Formula  Space group  Functional  Minimum direct band gap (evGW0) [eV]
LiCs2Ge3As  P2_13, No. 198  evGW0 from r2SCAN  2.90